We ran r2SCAN meta-GGA on tetragonal MnNi4 [I4/m, #87] and found that its net magnetic moment is 6.47 μB/formula unit.
When orthorhombic BaMg4Pt [Cmcm, #63] is calculated with r2SCAN+rVV10, the net magnetic moment is 0.00 μB/formula unit.
When tetragonal Co7Pb [I4/mmm, #139] is calculated with optB86b-vdW (remark: another spin order may be lower), the net magnetic moment is 9.27 μB/formula unit.
When CsCrBrCl2 [Cc] is calculated with r2SCAN+rVV10, the net magnetic moment is 0.00 μB/formula unit.
We ran r2SCAN+U on tetragonal F6MgMn2 [P4_2/mnm, #136] and found that its net magnetic moment is 0.00 μB/formula unit.
When rhombohedral AlN4Sc3 [R-3m, #166] is calculated with HSE06 hybrid DFT, the net magnetic moment is 0.00 μB/formula unit.
We ran r2SCAN meta-GGA on monoclinic Cs4IrO4 [C2/m, #12] and found that its net magnetic moment is 0.00 μB/formula unit.
We ran LDA (VWN) on trigonal FeNiSe [P-3m1, #164] (remark: another spin order may be lower) and found that its net magnetic moment is 2.70 μB/formula unit.